{"compound": "c-sodium tetraselenophosphate", "method": "r2SCAN", "largest longitudinal component of the piezoelectric stress tensor in any direction [C m⁻²]": 0.98, "magnitude of the piezoelectric charge constant under hydrostatic pressure [pC/N]": 0.0, "maximum longitudinal g coefficient [mV m/N]": 447, "square of the maximum thickness-mode electromechanical coupling factor [%]": 25.5, "largest squared electromechanical coupling factor for thickness-shear vibration [%]": 66.1, "maximum effective transverse piezoelectric coefficient e31,f [C m⁻²]": 1.53}
{"compound": "Cu4S4Ti", "space_group": "I-42m", "method": "r2SCAN", "largest longitudinal component of the piezoelectric stress tensor in any direction [C m⁻²]": 0.16, "maximum longitudinal piezoelectric strain coefficient [pC/N]": 1.9, "max. piezo charge constant d (shear mode) [pC/N]": 4.2, "magnitude of the piezoelectric charge constant under hydrostatic pressure [pC/N]": 0.0, "maximum longitudinal g coefficient [mV m/N]": 20.7, "square of the maximum thickness-mode electromechanical coupling factor [%]": 0.2}